Calculated properties

When Co2FeZn in P4/mmm, tetragonal is calculated with r2SCAN+rVV10 (remark: other calculations of this phase find no net moment), the net magnetic moment is 6.13 μB/formula unit.